Computed values

AgZn7Hf8F48 in P-1 by r²SCAN => formation enthalpy -3.44 eV/atom
Pd3Te4 in R-3m by vdW-DF-cx => formation enthalpy -0.32 eV/atom
Ti6N5 in C2/m by r²SCAN => formation enthalpy -1.85 eV/atom
Sr-åkermanite (Sr2MgSi2O7) in P-421m by HSE => formation enthalpy -3.14 eV/atom [experimental value: formation enthalpy = -921.74 kcal/mol, or -3.3309 eV/atom (298 K)]
Sr2Pd3ZnSi4 in P-4m2 by r²SCAN => formation enthalpy -0.64 eV/atom
In2Al5As6Bi in R3m by WC (remark: doubtful: it includes the strain energy of another functional's geometry) => formation enthalpy -0.29 eV/atom
CrPaSiO6 in P-31c by r²SCAN+U => formation enthalpy -2.92 eV/atom
CoGaAl in P4mm by r²SCAN => formation enthalpy -0.27 eV/atom
ScIrCoGa in F-43m by BEEF-vdW => formation enthalpy -0.62 eV/atom
ordered Mg0.25Hg0.25Zn0.5Te in P3m1 by HSE (remark: doubtful: it includes the strain energy of another functional's geometry) => formation enthalpy -0.62 eV/atom
ordered In0.25Al0.5Ga0.25As0.5Sb0.5 in P1 by PET-OMat-S (machine-learned potential) => formation enthalpy -0.24 eV/atom
ZrSSe in C2/m by optPBE-vdW => formation enthalpy -1.56 eV/atom
BaSrSn in P-62m by r²SCAN => formation enthalpy -0.76 eV/atom
Ru4Ni in Immm by MS-B86bl (remark: doubtful: it includes the strain energy of another functional's geometry) => formation enthalpy 0.12 eV/atom
RhPdCu6 in P4/mmm by r²SCAN => formation enthalpy -0.03 eV/atom
TaIr5Al4 in P4/mmm by r²SCAN+rVV10 => formation enthalpy -0.98 eV/atom